Computed values

trigonal C2 K2 Pd1 (P-3m1, No. 164), electrons in the conduction band by HSE06 with spin–orbit coupling => (PF/τ)_max (300 K) 9.7 ×10¹⁰ W/(m K² s), (PF/τ)_max (600 K) 26 ×10¹⁰ W/(m K² s), (PF/τ)_max (900 K) 44 ×10¹⁰ W/(m K² s)
triclinic C₄H₁₀N₄Na₂O₇ (P-1, No. 2) by r²SCAN+rVV10 => electron effective mass me* at 9° from a 4.9 mₑ, effective electron mass at 21° to the [111] direction 23 mₑ
tetragonal N4 Sc4 Ti1 (I4/m, No. 87) by r2SCAN meta-GGA => elastic constant C11 343 GPa, elastic constant C12 85.1 GPa, elastic constant C13 101 GPa, elastic constant C33 339 GPa, elastic constant C44 119 GPa, elastic constant C66 140 GPa
tetragonal Al3 Ga2 P5 (I-4m2, No. 119), at 3 GPa by DFT-LDA => calculated Eg 1.35 eV
monoclinic Mg1 O6 Ru1 Sr2 (C2/m, No. 12) by r2SCAN meta-GGA => magnetic moment per atom 0.20 μB per atom
triclinic F3 Mn8 O13 (P1, No. 1) by r²SCAN+U => spin polarisation of the current 100 %
cubic F6 In1 K3 (Pn-3, No. 201) by HSE06 hybrid DFT => calculated Eg 7.59 eV
PuAsN (Cmcm) by r2SCAN meta-GGA => magnetic moment per atom 1.38 μB per atom
triclinic Ca2 O10 Si2 Ti1 Zr1 (P-1, No. 2), Al_Ti defect by HSE06 hybrid DFT => (+1/0) charge transition level above the VBM 1.18 eV, (+1/0) charge transition level below the CBM 3.83 eV, (0/-1) charge transition level above the VBM 1.30 eV, (0/-1) charge transition level below the CBM 3.72 eV
orthorhombic platinum(IV) fluoride (Fdd2, No. 43), at 600 K by r2SCAN meta-GGA => wavenumber below which modes carry 50% of the heat in a polycrystal with 100 nm grains 43 cm-1, wavenumber below which modes carry 90% of the heat in a polycrystal with 100 nm grains 132 cm-1
tetragonal Ba2 O6 V1 Zr1(110) surface (I4/mmm, No. 139), ZrVO₄-terminated, with Ba₂O₂ beneath, from the bulk band edges by HSE06 hybrid DFT => surface ionisation energy 6.17 eV
monoclinic Au1 Pd2 Sr8 (C2/m, No. 12) by r2SCAN meta-GGA (remark: metallic, and in good metals electrons carry most of the heat) => K/μ 2.29, longitudinal wave velocity 2.84 km s⁻¹, transverse speed of sound 1.49 km s⁻¹, average speed of sound 1.67 km s⁻¹, Debye characteristic temperature 143 K, glass limit of κ_lat 0.27 W/m-K
monoclinic Ag1 Cu7 (C2/m, No. 12) by r2SCAN meta-GGA => imaginary part of the interband dielectric function at 0.5 eV 13, imaginary part of the interband dielectric function at 0.75 eV 3.8, imaginary part of the interband dielectric function at 1 eV 1.5, imaginary part of the interband dielectric function at 1.25 eV 0.78, imaginary part of the interband dielectric function at 1.5 eV 0.52, imaginary part of the interband dielectric function at 2 eV 6.9
monoclinic B3 Ir2 Mg4 (C2/m, No. 12) by r2SCAN meta-GGA => wavelength of the dip in R(λ) 490 nm, R at the reflectance dip 31 %
NaCa12BiSn4Te18 (P4/mmm) by HSE06 hybrid DFT => calculated minimum direct band gap 0.69 eV
cubic MgAl₂O₄(100)/tetragonal BaMoO₄(001) heterostructure by r²SCAN+rVV10 with HSE06 band edges => valence band discontinuity ΔEv (positive if higher in MgAl₂O₄) 0.557 eV, conduction band discontinuity ΔEc (positive if higher in MgAl₂O₄) 2.30 eV
Zr2TiIn2 (C2/m) by r2SCAN meta-GGA => D(EF) 0.46 per eV per atom
columbite-type NiV2O6 (Pbcn) by PBEsol+DMFT at 600 K, paramagnetic => maximum DMFT instantaneous local moment √⟨m_z²⟩ 1.86 Bohr magnetons, largest long-lived local moment along one axis in paramagnetic DMFT 1.80 Bohr magnetons, DMFT band gap in the paramagnetic phase 2.4 eV
tetragonal Cr1 Cs2 F6 I1 (I4/mmm, No. 139) by r²SCAN+U => spin splitting between the valence band edges 0.71 eV, conduction band edge splitting ΔEc between spin channels 0.36 eV
orthorhombic Al6 Hf1 Os3 Ti2 (Imm2, No. 44) by HSE06 hybrid DFT => calculated smallest valence-to-conduction band gap at the same k-point 0.581 eV
tetragonal Ag1 Cd1 Cu1 Si1 Te4 (I-4, No. 82), electrons in the conduction band by HSE06 with spin–orbit coupling => (PF/τ)_max (300 K) 4.6 ×10¹⁰ W/(m K² s), (PF/τ)_max (600 K) 14 ×10¹⁰ W/(m K² s), (PF/τ)_max (900 K) 26 ×10¹⁰ W/(m K² s)
Sn2Se3S (Pm) by r²SCAN and r²SCAN+rVV10 => clamped-ion dielectric permittivity ε(∞) 8.53, ionic contribution to the dielectric constant 7.18, refr. index 2.92, linear birefringence 0.444, reflectivity below the band gap 0.240, electronic part of the polarisability (αel) 26.2 Å³ per formula unit
rutile magnesium difluoride, on the r2SCAN structure by QSGW with the vertex => calculated Eg 13.75 eV [experiment: band gap 12.2 eV]
Fe14AlSi (P4/mmm) by r2SCAN meta-GGA (remark: metallic, and in good metals electrons carry most of the heat) => K/μ 2.49, longitudinal wave velocity 5.94 km s⁻¹, transverse speed of sound 3.04 km s⁻¹, average speed of sound 3.41 km s⁻¹, Debye characteristic temperature 446 K, glass limit of κ_lat 1.3 W/m-K